r2SCAN + spin-orbit coupling predicts that holes in CaMoO4 (I41/amd) (remark: The holes are so heavy that they may hop rather than move in bands, which the calculation assumes) has a Seebeck coefficient at 900 K and a carrier concentration of 1e+18 cm⁻³ of 908 μV K⁻¹, a Seebeck coefficient at 900 K and a carrier concentration of 1e+19 cm⁻³ of 710 μV K⁻¹, a Seebeck coefficient at 900 K and a carrier concentration of 1e+20 cm⁻³ of 512 μV K⁻¹ and a Seebeck coefficient at 900 K and a carrier concentration of 1e+21 cm⁻³ of 314 μV K⁻¹.
HSE06 + spin-orbit coupling gives electrons in Li5NCl2 (R-3m) a Seebeck coefficient at 900 K and a carrier concentration of 1e+18 cm⁻³ of -653 μV K⁻¹, a Seebeck coefficient at 900 K and a carrier concentration of 1e+19 cm⁻³ of -455 μV K⁻¹, a Seebeck coefficient at 900 K and a carrier concentration of 1e+20 cm⁻³ of -262 μV K⁻¹ and a Seebeck coefficient at 900 K and a carrier concentration of 1e+21 cm⁻³ of -100 μV K⁻¹.
r2SCAN + spin-orbit coupling predicts that p-type carriers in Bi(SO4)F (C2/m) has a Seebeck coefficient at 900 K and a carrier concentration of 1e+18 cm⁻³ of 776 μV K⁻¹, a Seebeck coefficient at 900 K and a carrier concentration of 1e+19 cm⁻³ of 578 μV K⁻¹, a Seebeck coefficient at 900 K and a carrier concentration of 1e+20 cm⁻³ of 379 μV K⁻¹ and a Seebeck coefficient at 900 K and a carrier concentration of 1e+21 cm⁻³ of 181 μV K⁻¹.
r2SCAN + spin-orbit coupling gives p-type carriers in clinopyroxene NaScGe2O6 a Seebeck coefficient at 900 K and a carrier concentration of 1e+18 cm⁻³ of 853 μV K⁻¹, a Seebeck coefficient at 900 K and a carrier concentration of 1e+19 cm⁻³ of 655 μV K⁻¹, a Seebeck coefficient at 900 K and a carrier concentration of 1e+20 cm⁻³ of 457 μV K⁻¹ and a Seebeck coefficient at 900 K and a carrier concentration of 1e+21 cm⁻³ of 261 μV K⁻¹.
HSE06 + spin-orbit coupling gives holes in SrCuTeF (P4/nmm) a Seebeck coefficient at 900 K and a carrier concentration of 1e+18 cm⁻³ of 636 μV K⁻¹, a Seebeck coefficient at 900 K and a carrier concentration of 1e+19 cm⁻³ of 438 μV K⁻¹, a Seebeck coefficient at 900 K and a carrier concentration of 1e+20 cm⁻³ of 249 μV K⁻¹ and a Seebeck coefficient at 900 K and a carrier concentration of 1e+21 cm⁻³ of 109 μV K⁻¹.
r2SCAN + spin-orbit coupling predicts that p-type carriers in CsLiBr2 (P4/nmm) has a Seebeck coefficient at 900 K and a carrier concentration of 1e+18 cm⁻³ of 752 μV K⁻¹, a Seebeck coefficient at 900 K and a carrier concentration of 1e+19 cm⁻³ of 554 μV K⁻¹, a Seebeck coefficient at 900 K and a carrier concentration of 1e+20 cm⁻³ of 356 μV K⁻¹ and a Seebeck coefficient at 900 K and a carrier concentration of 1e+21 cm⁻³ of 160 μV K⁻¹.
HSE06 + spin-orbit coupling predicts that conduction electrons in ZnAlON (Pca2_1) has a Seebeck coefficient at 900 K and a carrier concentration of 1e+18 cm⁻³ of -489 μV K⁻¹, a Seebeck coefficient at 900 K and a carrier concentration of 1e+19 cm⁻³ of -294 μV K⁻¹ and a Seebeck coefficient at 900 K and a carrier concentration of 1e+20 cm⁻³ of -123 μV K⁻¹.
r2SCAN + spin-orbit coupling predicts that conduction electrons in AgZnGaTe3 (Cm) (remark: The undoped crystal's own electrons and holes change the coefficient by 10 μV/K or more up to 10¹⁸ per cm³ at 600 K and up to 10¹⁹ at 900 K, and the second set's often at heavier doping and lower temperature too. Those values hang on the gap, and on giving electrons and holes the same relaxation time. r2SCAN usually makes a gap too narrow. HSE06 gives these bands a gap of 0.83 eV) has a Seebeck coefficient at 900 K and a carrier concentration of 1e+18 cm⁻³ of -197 μV K⁻¹, a Seebeck coefficient at 900 K and a carrier concentration of 1e+19 cm⁻³ of -308 μV K⁻¹ and a Seebeck coefficient at 900 K and a carrier concentration of 1e+20 cm⁻³ of -180 μV K⁻¹.
r2SCAN + spin-orbit coupling predicts that holes in SrCaSn2O6 (Pmn21) has a Seebeck coefficient at 900 K and a carrier concentration of 1e+18 cm⁻³ of 833 μV K⁻¹, a Seebeck coefficient at 900 K and a carrier concentration of 1e+19 cm⁻³ of 635 μV K⁻¹, a Seebeck coefficient at 900 K and a carrier concentration of 1e+20 cm⁻³ of 437 μV K⁻¹ and a Seebeck coefficient at 900 K and a carrier concentration of 1e+21 cm⁻³ of 241 μV K⁻¹.
HSE06 + spin-orbit coupling gives conduction electrons in tetragonal LaBiOS2 a Seebeck coefficient at 900 K and a carrier concentration of 1e+18 cm⁻³ of -218 μV K⁻¹, a Seebeck coefficient at 900 K and a carrier concentration of 1e+19 cm⁻³ of -357 μV K⁻¹, a Seebeck coefficient at 900 K and a carrier concentration of 1e+20 cm⁻³ of -182 μV K⁻¹ and a Seebeck coefficient at 900 K and a carrier concentration of 1e+21 cm⁻³ of -53 μV K⁻¹.
r2SCAN + spin-orbit coupling gives conduction electrons in AuF (gold(I) fluoride) (P2_1/m) (remark: The undoped crystal's own electrons and holes change the coefficient by 10 μV/K or more up to 10²⁰ per cm³ at 300 K, up to 10²¹ at 600 K and up to 10²¹ at 900 K, and the second set's often at heavier doping and lower temperature too. Those values, of which some even have their sign reversed, hang on the overlap, and on giving electrons and holes the same relaxation time. r2SCAN can close a real gap. HSE06 gives these bands a gap of 0.23 eV) a Seebeck coefficient at 900 K and a carrier concentration of 1e+18 cm⁻³ of 16 μV K⁻¹, a Seebeck coefficient at 900 K and a carrier concentration of 1e+19 cm⁻³ of 14 μV K⁻¹, a Seebeck coefficient at 900 K and a carrier concentration of 1e+20 cm⁻³ of -1 μV K⁻¹ and a Seebeck coefficient at 900 K and a carrier concentration of 1e+21 cm⁻³ of -97 μV K⁻¹.
HSE06 + spin-orbit coupling predicts that holes in BaTi4(PO4)6 (R-3) (remark: The holes are so heavy that they may hop rather than move in bands, which the calculation assumes) has a Seebeck coefficient at 900 K and a carrier concentration of 1e+18 cm⁻³ of 855 μV K⁻¹, a Seebeck coefficient at 900 K and a carrier concentration of 1e+19 cm⁻³ of 656 μV K⁻¹, a Seebeck coefficient at 900 K and a carrier concentration of 1e+20 cm⁻³ of 458 μV K⁻¹ and a Seebeck coefficient at 900 K and a carrier concentration of 1e+21 cm⁻³ of 260 μV K⁻¹.